DFT results

SevenNet-l3i5 (machine-learned potential) gives RuTiAl in I4mm a unit cell volume of 88.61 Å³ and a number of formula units Z of 2. r2SCAN predicts that Y2Fe2Br in P-6m2 has a unit-cell volume of 109.3 Å³ and a number of formula units Z of 1. r2SCAN+U gives tetragonal MnWF5 in I-4, tetragonal a unit cell volume of 213.2 Å³ and a number of formula units Z of 2. PBEsol predicts that orthorhombic In3GaAsSb3 in Amm2, orthorhombic has a unit cell volume of 503.3 Å³ and a number of formula units Z of 2. PBEsol gives hexagonal Ga2AlAs3 in P63mc, hexagonal a unit cell volume of 272.7 Å³ and a number of atoms in the cell of 12. r2SCAN predicts that CsScO2 in Pbca has a volume of the conventional unit cell of 1317 Å³ and a number of formula units Z of 16. HSE06 gives orthorhombic BaSrAlGe in Amm2, orthorhombic a unit cell volume (8 atoms) of 268.5 Å³. r2SCAN predicts that triclinic Yb2(C2O4)(HPO3)2·4H2O in P-1, triclinic has a unit cell volume (30 atoms) of 302.7 Å³. r2SCAN+rVV10 gives triclinic BiAsO3 in P-1, triclinic a volume of the unit cell (20 atoms) of 332.6 Å³. LDA predicts that trigonal Cu2AlGaO4 in P-3m1, trigonal has a unit cell volume (8 atoms) of 81.40 Å³ and a volume per atom of 10.18 Å³. SCAN gives cubic Ni2CuIn in Fm-3m, cubic a unit cell volume of 204.1 Å³, a number of atoms in the cell of 16 and a volume per atom of 12.75 Å³. r2SCAN predicts that tetragonal Ca2NiRhSi2 in P-4m2, tetragonal has a unit-cell volume (6 atoms) of 113.9 Å³ and a volume per atom of 18.99 Å³. r2SCAN+rVV10 gives TlOCl in Pmmn a conventional cell volume of 125.3 Å³ and a number of formula units Z of 2. r2SCAN gives tetragonal CaAuF4 in I4/mcm, tetragonal a unit cell volume (Z = 4) of 338.9 Å³. HSE06 predicts that orthorhombic MgTiAu4 in Cmmm, orthorhombic has a volume of the unit cell of 203.6 Å³ and a number of atoms in the cell of 12. PBE gives CaFe2Ga6Al3 in P6/mmm a volume of the conventional unit cell of 203.2 Å³, a number of formula units Z of 1 and a volume per atom of 16.93 Å³. r2SCAN predicts that Pd5AgSi in P4/mmm has a unit cell volume (Z = 1) of 107.8 Å³ and a volume per atom of 15.40 Å³. SevenNet-l3i5 (machine-learned potential) predicts that tetragonal Li4MnVCo2P4 in I-42m, tetragonal has a conventional cell volume (Z = 2) of 331.0 Å³ and a volume per atom of 13.79 Å³. PBEsol gives orthorhombic Mg2ZnO3 in Immm, orthorhombic a cell volume V (Z = 2) of 113.6 Å³. PBE gives orthorhombic LuNiSi in Pnma, orthorhombic a conventional cell volume (12 atoms) of 193.7 Å³. SCAN+rVV10 predicts that monoclinic GaAl6Sb3As4 in C2/m, monoclinic has a cell volume V (28 atoms) of 571.0 Å³ and a volume per atom of 20.39 Å³. MACE-MPA-0 (machine-learned potential) gives MnBSi in P21/m a cell volume V (Z = 2) of 60.66 Å³. r2SCAN predicts that monoclinic CaBi2RuO6 in C2, monoclinic has a unit cell volume (Z = 2) of 279.8 Å³ and a volume per atom of 13.99 Å³. r2SCAN+rVV10 gives orthorhombic potassium oxalate (K2C2O4) in Pbam, orthorhombic a cell volume V of 221.0 Å³, a number of formula units Z of 2 and a volume per atom of 13.81 Å³. r2SCAN gives monoclinic FeCo6 in C2/m, monoclinic a volume of the unit cell (14 atoms) of 155.1 Å³. MACE-MPA-0 (machine-learned potential) gives cubic molybdenum mononitride (MoN) in Pm-3m, cubic a cell volume (Z = 3) of 71.88 Å³ and a volume per atom of 11.98 Å³. PBEsol predicts that tetragonal Pd5ZnSe in P4/mmm, tetragonal has a unit cell volume of 106.7 Å³ and a number of atoms in the cell of 7. LAK predicts that Hf2Mn in I4/mmm has a cell volume V (6 atoms) of 112.5 Å³. r2SCAN predicts that tetragonal Sc11Ge10 in I4/mmm, tetragonal has a unit-cell volume of 1617 Å³, a number of formula units Z of 4 and a volume per atom of 19.25 Å³. LDA gives trigonal Al4SeS3 in P3m1, trigonal a unit-cell volume of 173.2 Å³ and a number of formula units Z of 1. r2SCAN predicts that AgP4I in P-1 has a unit cell volume (12 atoms) of 293.6 Å³. rev-vdW-DF2 predicts that rhombohedral AlCdInO4 in R3m, rhombohedral has a volume of the conventional unit cell (hexagonal axes) of 262.1 Å³ and a number of atoms in the cell of 21.